We ran r2SCAN on MgPd6Sb (space group P4/mmm) and found that its V/N is 15.7 Å3/atom.

When Cr4Ti4Si7 (space group #139) is calculated with r2SCAN, the V/N is 13.8 Å3/atom.